Simulation summary

TaW₂S₄ [C2/m]
functional: DFT (PBEsol)
B0: 147 GPa

VFeO₃ [R3]
functional: DFT (PBEsol)
B0: 177 GPa

ZrCo2Si2 [P4/nmm]
functional: DFT (r2SCAN)
B0: 200 GPa

MnFeCo₂ [P4/mmm]
functional: DFT (r2SCAN)
B0: 190 GPa

TiVCo₂Sb₂ [I4̄2d]
functional: DFT (r2SCAN)
B0: 142 GPa

cubic Laves phase UIr₂
functional: PBEsol+D3(BJ)
B0: 279 GPa

BaMn(SeO₄)₂ [R3̄]
functional: r²SCAN+U
B0: 51 GPa

ScNb₄C₄ [I4/m]
functional: DFT (r2SCAN)
B0: 225 GPa

rutile NiF2 [P42/mnm]
functional: r²SCAN+U, Reuss's bound at 300 K
B0: 119 GPa
measured: bulk modulus = 120.7 GPa (adiabatic)

Th₂C₃ [I4̄3d]
functional: DFT (r2SCAN)
B0: 151 GPa

Co₂NiIrAl₄ [R3̄m]
functional: DFT (r2SCAN)
B0: 183 GPa

Rb₂PbF₆ [P3̄m1]
functional: DFT (r2SCAN)
B0: 28 GPa

SrMgZnGe₂ [I4̄m2]
functional: PET-MAD-S 1.6 (machine-learned potential)
B0: 53 GPa

Ge₄Se₉ [Pca2₁]
functional: r²SCAN+D4
B0: 13 GPa

SrZr(AsO4)2 [C2/m]
functional: DFT (r2SCAN)
B0: 56 GPa

η-carbide-type Hf₄Ni₂O
functional: DFT (r2SCAN)
B0: 166 GPa